DFT-r2SCAN gives Cd<sub>4</sub>NaAs<sub>3</sub> [R-3m] a unit-cell volume (hexagonal axes) of 589.4 Å³, a number of formula units Z of 3 and a volume per atom of 24.56 Å³.

DFT-PBEsol gives magnesium thioaluminate [Fd-3m] a conventional cell volume of 1046 Å³ and a number of formula units Z of 8.

DFT-PBE gives Pb<sub>3</sub>Si<sub>2</sub>GeC<sub>6</sub> [P31m] a volume of the conventional unit cell (12 atoms) of 176.3 Å³.

PET-OMat-S (machine-learned potential) predicts that NbW<sub>7</sub> [C2/m] has a unit cell volume (Z = 2) of 262.2 Å³.

DFT-HSE06 gives Li2O [Pnma] a cell volume V of 90.45 Å³ and a number of formula units Z of 4.

DFT-r2SCAN predicts that Pt<sub>5</sub>Pr [P6/mmm] has a unit cell volume (6 atoms) of 111.0 Å³ and a volume per atom of 18.50 Å³.

DFT-r2SCAN predicts that MoRh [P4/mmm] has a conventional cell volume (2 atoms) of 28.97 Å³.

DFT-r2SCAN gives Sn<sub>5</sub>ZnSr [I4/mmm] a unit-cell volume of 806.1 Å³, a number of formula units Z of 4 and a volume per atom of 28.79 Å³.

r2SCAN+U predicts that Cu<sub>31</sub>NaO<sub>48</sub> [R3] has a unit cell volume (hexagonal axes, Z = 3) of 2275 Å³ and a volume per atom of 9.480 Å³.

r2SCAN+rVV10 gives BiGeTaO<sub>6</sub> [P-1] a unit-cell volume of 210.2 Å³ and a number of atoms in the cell of 18.

rigid-ion Morse (force field) predicts that ZnCa<sub>4</sub>O<sub>5</sub> [I4/m] has a unit cell volume (20 atoms) of 255.7 Å³ and a volume per atom of 12.78 Å³.

DFT-r2SCAN predicts that SnSiC2 [Pmm2] has a unit cell volume (4 atoms) of 63.40 Å³.

DFT-r2SCAN predicts that Ge<sub>3</sub>Sn<sub>3</sub>N<sub>8</sub> [Pm] has a unit cell volume of 201.9 Å³ and a number of atoms in the cell of 14.

DFT-HSE06 predicts that AlFeGe [P4/nmm] has a unit cell volume of 83.74 Å³, a number of atoms in the cell of 6 and a volume per atom of 13.96 Å³.

DFT-r2SCAN gives TaTiN [P4/mmm] a cell volume V of 37.92 Å³ and a number of atoms in the cell of 3.

r2SCAN+rVV10 predicts that PtMnSeS<sub>3</sub> [Pm] (remark: not the ground state) has a unit cell volume of 117.2 Å³ and a number of formula units Z of 1.

DFT-PBEsol gives Ga<sub>2</sub>InP<sub>2</sub>As [P3m1] a cell volume V of 136.1 Å³ and a number of formula units Z of 1.

HISS gives TiCrV<sub>2</sub> [P4/mmm] a cell volume of 52.83 Å³ and a number of formula units Z of 1.

DFT-r2SCAN predicts that KNb2B2O2 [R-3m] has a unit cell volume (hexagonal axes, 21 atoms) of 237.9 Å³.

r2SCAN+rVV10 predicts that ScSrO<sub>2</sub> [P2<sub>1</sub>/m] has a volume of the conventional unit cell (Z = 4) of 316.6 Å³.

DFT-r2SCAN gives Ti4Si2Te [Cmce] a cell volume (56 atoms) of 934.1 Å³ and a volume per atom of 16.68 Å³.

r2SCAN-L predicts that Ir<sub>2</sub>LaB<sub>2</sub>N [I4/mmm] has a unit cell volume (Z = 2) of 155.3 Å³ and a volume per atom of 12.94 Å³.

PET-OMat-S (machine-learned potential) gives Zn<sub>2</sub>CdMg<sub>2</sub>Te<sub>5</sub> [Imm2] a conventional cell volume of 657.3 Å³, a number of formula units Z of 2 and a volume per atom of 32.86 Å³.

DFT (LDA) gives HgCd<sub>5</sub>Se<sub>3</sub>Te<sub>3</sub> [P3m1] a cell volume (Z = 1) of 359.4 Å³.